| Crystal | Symmetry | System | Theory | Remark | Result |
|---|---|---|---|---|---|
| monoclinic Ga2O3 | - | neutral O vacancy (VO), 4i, frac. coords. 0.5 0 0.76, μ_O at the O-rich limit | r²SCAN | - | ΔEf 4.3 eV |
| amorphous Ge–As–Te–Se (20 at.% Ge, 20 at.% As, 27 at.% Te and 33 at.% Se) | - | - | r²SCAN | a learned potential made the glass | static k value 13.723 |
| rhombohedral InS | R3m | - | r²SCAN | - | Kurtz–Perry effective second-harmonic generation coefficient dKP 18.3 pm/V; d_max for E(2ω) ∥ E(ω) 26.4 pm/V; nonlinear optical Miller delta δM 0.126 pm/V |
| orthorhombic GdCoSi2 | Cmcm | - | r²SCAN | - | average Bader charge of Gd 1.55 e; average Bader charge of Co -0.94 e; average Bader charge of Si -0.31 e |
| trigonal Li14P2O3N6 | P-3 | - | r²SCAN shifted to the HSE06 gap | - | n(E ⊥ c) at 589 nm 1.91; refractive index at 589 nm for light polarized along c 1.81 |
| tetragonal Ba4SnSb4 | P42/nmc | at 600 kelvin | r²SCAN+rVV10 | - | κL ∥ a (within one 100 nm grain) 0.54 W/(m K); intragranular κ_lat along the b axis (grain size 100 nm) 0.54 W/(m K); lattice thermal conductivity along the c axis within a single 100 nm grain 0.45 W/(m K) |
| CsMg4PAs2 | P4/mmm | at 4.5 GPa | LDA | - | calculated energy band gap 0.7 eV |
| orthorhombic La3Au5 | Fdd2 | - | r²SCAN | - | average Bader charge of La 1.62 e; average Bader charge of Au -0.97 e |